DFT results

GGA-PBEsol gives BeZn4Se3Te2 (Imm2) a unit cell volume of 466.6 Å³ and a number of atoms in the cell of 20.
DFT-LDA gives vacancy-ordered double perovskite Rb2PtCl6 (Fm-3m) a unit cell volume (36 atoms) of 872.9 Å³ and a volume per atom of 24.25 Å³.
r2SCAN+rVV10 predicts that CuCdGaS3 (Cm) has a unit cell volume of 244.8 Å³ and a number of formula units Z of 2.
r2SCAN+U predicts that RbLi6NpO6 (R-3m) has a unit cell volume (hexagonal axes) of 464.5 Å³ and a number of atoms in the cell of 42.
r²SCAN predicts that BaOs2P2 (I4/mmm) has a unit cell volume of 201.6 Å³, a number of atoms in the cell of 10 and a volume per atom of 20.16 Å³.
PET-MAD-S 1.6 (machine-learned potential) gives Ag5FI4 (I4/mmm) a unit cell volume of 558.2 Å³ and a number of formula units Z of 2.
r²SCAN predicts that FePtSb4 (P21/c) has a unit cell volume (12 atoms) of 267.7 Å³.
GGA-PBEsol gives PtInTe (F-43m) a unit cell volume (Z = 4) of 278.5 Å³.
GGA-PBE predicts that TiTaSiGe (Pmmn) has a unit cell volume (Z = 2) of 127.6 Å³ and a volume per atom of 15.95 Å³.
r2SCANh gives TlZr2O5F (Cm) a unit cell volume of 217.1 Å³ and a number of atoms in the cell of 18.
PET-OMAD-S (machine-learned potential) predicts that 6H-SiC has a unit cell volume of 124.2 Å³, a number of formula units Z of 6 and a volume per atom of 10.35 Å³.
SevenNet-0 (machine-learned potential) predicts that Li4CaCdSi2 (R-3m) has a unit cell volume (hexagonal axes, 24 atoms) of 403.6 Å³.
AM05 predicts that Al3BP3Sb (P3m1) has a unit cell volume (8 atoms) of 159.8 Å³.
rev-vdW-DF2 predicts that ScAgP2Se6 (P-31c) has a unit cell volume (Z = 2) of 483.5 Å³.
GGA-PBE gives ilmenite CdSnO3 (R-3) a unit cell volume (hexagonal axes, Z = 6) of 408.4 Å³.
PET-MAD-S 1.6 (machine-learned potential) predicts that monoclinic ZrO2 (P21/c) has a unit cell volume (Z = 4) of 141.7 Å³ and a volume per atom of 11.81 Å³.